First-principles data

r²SCAN predicts that ThPt2Si2 [P4/nmm] has a modulus of rigidity (G) of 72.4 GPa, a Young's modulus of elasticity of 192 GPa, a Poisson's ratio σ of 0.32, a theoretical density of 12.6 g/cm³, a modulus of hydrostatic compression of 180 GPa and a Ranganathan–Ostoja-Starzewski anisotropy index of 0.48.

r²SCAN+rVV10 gives CdAl2Br8 [C2/m] a distance between the nearest aluminum and bromine atoms of 2.26 angstrom and a distance between the nearest cadmium and bromine atoms of 2.77 angstrom.